crystal & space group & functional & remark & result \\
\hline
AlSnF$_5$ & Immm & DFT (r2SCAN) & - & net moment per formula unit 0.00 μB \\
LaPtGe & I4$_1$md & r2SCAN+rVV10 & - & magnetic moment per formula unit 0.00 μB \\
Rb$_3$SrCa$_2$Bi$_3$ & Pmmn & DFT (PBE) & - & magnetic moment 0.00 μB/formula unit \\
Rb2CuVTe2Se2 & Fdd2 & r2SCAN+rVV10 & - & magnetic moment 0.00 μB per formula unit \\
Y$_{16}$AuGa$_{15}$O$_{48}$ & P$\bar{1}$ & r2SCANh & - & magnetic moment 0.00 μB per formula unit \\
La$_{11}$V$_{12}$O$_{36}$ & P1 & r2SCAN+U & - & total magnetic moment 0.00 μB/formula unit \\
LiP$_3$ & Pmn2$_1$ & r2SCAN+rVV10 & - & net moment 0.00 μB/formula unit \\
BaPt$_3$ & R$\bar{3}$m & DFT (r2SCAN) & - & net moment 0.00 μB/formula unit \\
Rb$_2$SrMnF$_6$ & Fm$\bar{3}$m & r2SCAN+U & - & net magnetic moment 5.0 μB/formula unit \\
La$_3$Ir$_2$Cu & Pnma & DFT (r2SCAN) & - & net magnetic moment per formula unit 0.00 μB \\
HfTiZr$_2$Co$_2$Si$_4$ & C222 & PBEsol+SOC & another spin order may be lower & total spin moment 2.03 μB per formula unit \\
RuRhNi$_2$Cu$_8$ & I4/mmm & WC & another spin order may be lower & net magnetic moment 1.01 μB per formula unit \\
LiBF$_4$ & Cmcm & hybrid DFT (HSE06) & - & magnetic moment 0.00 μB per formula unit \\
PdZr$_7$O$_{16}$ & P1 & DFT (r2SCAN) & - & net magnetic moment per formula unit 0.00 μB \\
NaLiMgGe & F-43m & r2SCAN+rVV10 & - & magnetic moment 0.00 μB per formula unit \\
hexagonal CsCdBr$_3$ & - & DFT (PBE) & - & total magnetic moment 0.00 μB/formula unit \\
Cs$_2$LiFeF$_6$ & Fm$\bar{3}$m & r2SCAN+U & - & total magnetic moment 0.00 μB per formula unit \\
(NH$_4$)$_8$IrO$_4$(IO$_4$)$_7$ & P$\bar{4}$ & HSE06+D3 & the magnetic order is undecided & total spin moment 2.00 μB per formula unit \\
CuV$_5$O$_{12}$ & C2 & DFT (r2SCAN) & the magnetic order is undecided & magnetic moment per formula unit 2.00 μB \\
fct FePt & - & WC & - & total spin moment 3.32 μB per formula unit \\
Cd$_{12}$Zn$_3$GeS$_{16}$ & I$\bar{4}$3m & r2SCANh & - & total spin moment 0.00 μB per formula unit \\
LiRuBrF5 & P4/n & r2SCAN+rVV10 & - & net moment 0.00 μB/formula unit \\
EuZn$_2$Ge$_2$ & I4/mmm & hybrid DFT (HSE06) & - & total spin moment 7.09 μB/formula unit \\
Pr$_2$Pt$_3$Si$_5$ & Ibam & DFT (r2SCAN) & 4f moments left out & magnetic moment per formula unit 0.00 μB \\
Ba$_2$BiO$_4$ & I4/mmm & DFT (r2SCAN) & - & magnetic moment per formula unit 0.00 μB \\
spinel CoFe$_2$O$_4$ & Fd$\bar{3}$m & DFT (r2SCAN) & - & total spin moment per formula unit 13.00 μB \\
matlockite-type PbBrF & - & r2SCAN+rVV10 & - & total spin moment 0.00 μB/formula unit \\
Zr$_2$FeZn$_3$ & R$\bar{3}$m & vdW-DF-cx & - & magnetic moment 0.00 μB/formula unit \\
LiMn$_8$O$_{13}$ & R$\bar{3}$ & PBE+U & another spin order may be lower & magnetic moment 31.00 μB per formula unit \\
K2MgPu2Se6 & C2/m & r2SCAN+rVV10 & - & magnetic moment 8.00 μB per formula unit \\
LaZn$_2$Sn$_2$ & I4/mmm & DFT (r2SCAN) & - & magnetic moment 0.00 μB per formula unit \\
Fr2Mn2BrCl5 & Amm2 & SCAN+rVV10 & not the ground state & total spin moment 10.0 μB per formula unit \\